We ran r²SCAN + SOC on mobile electrons in rhombohedral GeSb2Te4 [R3m] (remark: The undoped crystal's own electrons and holes change the coefficient by 10 μV/K or more up to 10¹⁹ per cm³ at 300 K, up to 10²⁰ at 600 K and up to 10²⁰ at 900 K, and the second set's often at heavier doping and lower temperature too. Those values, of which some even have their sign reversed, hang on the overlap, and on giving electrons and holes the same relaxation time. r2SCAN can close a real gap. HSE06 gives these bands no gap) and found that its thermopower at 600 K for a doping level of 1e+18 cm⁻³ is 40 uV/K, its thermopower at 600 K for a doping level of 1e+19 cm⁻³ is 21 uV/K, its thermopower at 600 K for a doping level of 1e+20 cm⁻³ is -92 uV/K and its thermopower at 600 K for a doping level of 1e+21 cm⁻³ is -94 uV/K.
We ran r²SCAN+U on triclinic Ba3La7Cr7Ti3O30 [P1] and found that its formation energy from the elements is -3.25 eV per atom.
We ran r²SCAN + SOC on electrons in Ti2CS [P63/mmc] (remark: The undoped crystal's own electrons and holes change the coefficient by 10 μV/K or more up to 10²¹ per cm³ at 300 K, up to 10²¹ at 600 K and up to 10²¹ at 900 K, and the second set's often at heavier doping and lower temperature too. Those values hang on the overlap, and on giving electrons and holes the same relaxation time. r2SCAN can close a real gap) and found that its (PF/τ)_max (600 K) is 24 ×10¹⁰ W/(m K² s) and its (PF/τ)_max (900 K) is 27 ×10¹⁰ W/(m K² s).
When an AlB2-type YSi2(10-11)/SrTa2O6(100) junction is calculated with r²SCAN+rVV10, the closest atomic contact across the interface is 2.16 Å and the interfacial dipole energy is 0.60 eV.
We ran r²SCAN shifted to the HSE06 gap on monoclinic AlH2P3O10 [P2_1/c] and found that its photon energy hν at the 1 per micron onset of direct absorption is 8.82 eV, its calculated offset of the absorption onset above the band gap is 0.82 eV, its photon energy hν at the 10 per micron onset of direct absorption is 9.82 eV, its α_direct at λ = 589 nm is 0.00 per μm and its ideal solar cell efficiency η (thickness L = 0.5 μm, direct absorption) is 0.0 %.
We ran DFT (r2SCAN) on orthorhombic Ba3NiSn4 [Pmmn] and found that its unscreened plasma frequency is 2.18 eV, its rms electron group velocity at EF is 3.09 ×10⁵ m/s, its product of electrical resistivity ρ and carrier mean free path λ is 35.3 ×10⁻¹⁶ Ω m², its plasma frequency along the direction where it is lowest is 1.75 eV, its largest principal plasma frequency is 2.56 eV and its ρλ along the most favorable axis is 25.4 ×10⁻¹⁶ Ω m².
When Co2MnSn [Fm-3m] is calculated with DFT (r2SCAN), the density is 9.19 g/cm^3, the E_coh per atom is 4.12 eV per atom and the N(EF) is 0.38 per eV per atom.
We ran DFT (r2SCAN) on tetragonal BaMgIn [P4/nmm] and found that its interband imaginary permittivity ε″ at 3 eV is 13 and its interband imaginary permittivity ε″ at 5 eV is 3.1.
When monoclinic Rb2Rh2USe6 [C2/m] is calculated with hybrid DFT (HSE06), the calculated direct gap Eg^dir is 1.71 eV.
We ran DFT (r2SCAN) on YPtAu2 [I-4m2] and found that its unscreened plasma frequency is 4.89 eV, its rms electron group velocity at EF is 8.06 ×10⁵ m/s, its product of electrical resistivity ρ and carrier mean free path λ is 17.3 ×10⁻¹⁶ Ω m², its plasma frequency along the direction where it is lowest is 4.87 eV, its largest principal plasma frequency is 4.93 eV and its ρλ along the most favorable axis is 16.2 ×10⁻¹⁶ Ω m².
When tetragonal Mg4Ag3Ga [P4/mmm] is calculated with optB86b-vdW (remark: doubtful), the DOS within ~0.4 eV of EF is 0.291 states/eV per atom.
We ran hybrid DFT (HSE06) on triclinic Ti3O5F [P-1] and found that its max abs(m) in Ti atomic spheres is 0.70 μB.
When orthorhombic Al3GaC2O2 [Fmm2] (+1.6% axial strain along [010] at fixed cross-section) is calculated with DFT (r2SCAN), the lowest zone-centre optic mode frequency (negative when imaginary) is 150.1 1/cm, the mean high-frequency relative permittivity is 5.261 and the isotropically averaged refractive index n(λ → ∞) is 2.294.
When vacancy-ordered double perovskite Cs2TeCl6 is calculated with DFT (PBEsol), the lowest zone-centre optic mode frequency (negative when imaginary) is 44.04 1/cm.
We ran DFT (r2SCAN) on monoclinic Ba2Ir2Al3 [C2/m] and found that its unscreened free-electron (Drude) plasma energy is 3.01 eV, its lowest principal unscreened plasma frequency is 2.44 eV, its lowest-energy plasmon is 11.92 eV, its plasmonic FOM (−Re ε/Im ε) at 633 nm is 0.17, its total solar absorptance of an opaque surface is 46 % and its visible transmittance T_vis at a film thickness of 10 nm is 38 %.
When O-site H in Ga0.4O0.6 glass (averaged over sites) is calculated with DFT (r2SCAN) (remark: the same calculation in HSE06 failed its lab check; a learned potential made the glass), the donor level (0/+) above Ev is 3.38 eV, the acceptor level (−/0) above Ev is 2.42 eV and the transition level (−/+) above Ev is 2.86 eV.
We ran r²SCAN+rVV10 with HSE06 band edges on a vacancy on the Pt sublattice in cubic Rb2PtCl6 [Fm-3m] and found that its double acceptor level (2−/−) above Ev is 2.74 eV and its double acceptor level (2−/−) below Ec is 0.41 eV.
We ran r²SCAN+rVV10 on rhombohedral CaTiCl6 [R-3] and found that its compression modulus is 27 GPa.
When monoclinic Cs2CuF8 [C2/m] is calculated with DFT (r2SCAN), the effective density of states in the valence band at 300 K is 1.5e+21 cm^-3, the spacing between the uppermost valence band and the next one of like spin is 0.64 eV and the separation of the valence-band edges of the two spin channels is 0.52 eV.
When C8H19NO8 [P-1] is calculated with r²SCAN+rVV10, the 2p-projected electron count per C site in the occupied bands is 2.6, the occupied C 2p band center relative to the valence band maximum is -4.63 eV, the 1s-projected electron count per H site in the occupied bands is 0.6, the occupied H 1s band center relative to the valence band maximum is -5.29 eV, the 2p-projected electron count per O site in the occupied bands is 4.8 and the occupied O 2p band center relative to the valence band maximum is -3.14 eV.
When ZnScGaO4 [Imma] is calculated with DFT (r2SCAN), the 11 component of the elastic stiffness tensor in Voigt notation is 293 GPa, the 12 component of the elastic stiffness tensor in Voigt notation is 92.3 GPa, the 13 component of the elastic stiffness tensor in Voigt notation is 140 GPa, the 22 component of the elastic stiffness tensor in Voigt notation is 308 GPa, the 23 component of the elastic stiffness tensor in Voigt notation is 138 GPa and the 33 component of the elastic stiffness tensor in Voigt notation is 244 GPa.
We ran rVV10 on hexagonal Mo3VS6Se2 [P-6m2] and found that its cell length a is 3.248 Å and its length of lattice vector c is 25.09 Å.
We ran r²SCAN+rVV10 shifted to the HSE06 gap on triclinic C9H18N2O2 [P-1] and found that its index of refraction at 589 nm for light polarized 46° from the c-axis is 1.52, its index of refraction at 589 nm for light polarized 47° from the c-axis is 1.63 and its n (λ = 589 nm, E at 22° to b) is 1.67.
We ran DFT (r2SCAN) on tetragonal PrMn2Si2 [I4/mmm] and found that its intensity reflection coefficient at 450 nm is 46 %, its intensity reflection coefficient at 550 nm is 51 %, its intensity reflection coefficient at 633 nm is 45 % and its intensity reflection coefficient at 650 nm is 45 %.